Computed values

| formula | symmetry | case | method | result |
|---|---|---|---|---|
| MgAu3 | Pm-3m | wavelength: 633, thickness: 10 | r2SCAN | minimum plasma energy over polarizations 8.36 eV; E_p,mid/E_p,max of the three principal plasma energies 1; reflectivity at 633 nm 74 %; Q_LSP (−ε′/ε″) at 633 nm 1.45; CIELAB lightness 84; a* (CIE 1976 L*a*b*) 6 |
| CaY4BiSe4 | I4/m | - | r2SCAN+rVV10 | minimum plasma energy over polarizations 3.65 eV; E_p,mid/E_p,max of the three principal plasma energies 0.73; solar absorptance of a flat surface 51 %; daylight transmittance at a film thickness of 200 nm 9 %; Q_LSP (−ε′/ε″) at 555 nm 0.00; reflectivity at 555 nm 14 % |
| La4Al3O10 | I4/mmm | - | r2SCAN+rVV10 | minimum plasma energy over polarizations 0.44 eV; E_p,mid/E_p,max of the three principal plasma energies 1; solar absorptance of a flat surface 84 %; daylight transmittance at a film thickness of 200 nm 22 %; Q_LSP (−ε′/ε″) at 555 nm 0.00; reflectivity at 555 nm 10 % |
| Cu2SCl | I-42d | - | r2SCAN | minimum plasma energy over polarizations 2.19 eV; E_p,mid/E_p,max of the three principal plasma energies 0.65; solar absorptance of a flat surface 62 %; daylight transmittance at a film thickness of 200 nm 7 %; Q_LSP (−ε′/ε″) at 555 nm 0.00; reflectivity at 555 nm 16 % |